First-principles data

Calculations on orthorhombic Sr2Pd2Ag in Immm with MACE-MPA-0 (machine-learned potential) yield a lowest zone-center optical phonon frequency (negative if imaginary) of 64.55 1/cm.
Calculations on tetragonal Pd3NiAu2 in P4/mmm with MS0 yield a density of states within about 0.2 eV of the Fermi energy of 0.614 states/eV per atom, a spin polarization around the Fermi energy of -44.58 % and a largest on-site spin moment of 1.206 μB.
Calculations on amorphous 58.8SnO2-17.6In2O3-23.5GeO2 (mol%) with r2SCAN+rVV10 (remark: a learned potential made the glass) yield a high-frequency dielectric constant of 4.11 and an εs of 14.4.
With HSE06+SOC, we obtain for hole carriers in triclinic Rb2H7P3O9 in P-1 (remark: The holes are so heavy that they may hop rather than move in bands, which the calculation assumes) a thermopower at 600 K for a doping level of 1e+18 cm⁻³ of 818 μV K⁻¹, a thermopower at 600 K for a doping level of 1e+19 cm⁻³ of 619 μV K⁻¹, a thermopower at 600 K for a doping level of 1e+20 cm⁻³ of 420 μV K⁻¹ and a thermopower at 600 K for a doping level of 1e+21 cm⁻³ of 219 μV K⁻¹.
With r2SCAN, we obtain for monoclinic Y6TeSe3S2 in C2/m an ε2 at 0.5 eV excluding the intraband (Drude) term of 67, an ε2 at 0.75 eV excluding the intraband (Drude) term of 32, an ε2 at 1 eV excluding the intraband (Drude) term of 24, an ε2 at 1.25 eV excluding the intraband (Drude) term of 16, an ε2 at 1.5 eV excluding the intraband (Drude) term of 8.7 and an ε2 at 2 eV excluding the intraband (Drude) term of 5.0.
Calculations on cubic U4Tc7Si6 in Im-3m with r2SCAN yield a bulk modulus B0 of 183 GPa.
Calculations on hexagonal AgAuIn2O4 in P-6m2 with r2SCAN+SOC (remark: The undoped crystal's own electrons and holes change the coefficient by 10 μV/K or more up to 10²⁰ per cm³ at 300 K, up to 10²¹ at 600 K and up to 10²¹ at 900 K, and the second set's often at heavier doping and lower temperature too. Those values hang on the overlap, and on giving electrons and holes the same relaxation time. r2SCAN can close a real gap. HSE06 gives these bands a gap of 0.59 eV) yield an intrinsic conductivity per unit relaxation time (σ/τ) at room temperature of 6.4 ×10¹⁸ per Ω m s, an intrinsic conductivity per unit relaxation time (σ/τ) at T = 600 K of 10 ×10¹⁸ per Ω m s and an intrinsic conductivity per unit relaxation time (σ/τ) at T = 900 K of 15 ×10¹⁸ per Ω m s.
Calculations on Ta on Hf's site in HfO2 in Pca21 with HSE06 (remark: further charges may be stable) yield a (+/0) level relative to the valence band maximum of 4.57 eV, a (+/0) level's depth below the conduction band minimum of 1.51 eV, a (0/−) level relative to the valence band maximum of 5.02 eV, a (0/−) level's depth below the conduction band minimum of 1.06 eV, a (−/3−) level relative to the valence band maximum of 5.30 eV and a (−/3−) level's depth below the conduction band minimum of 0.79 eV.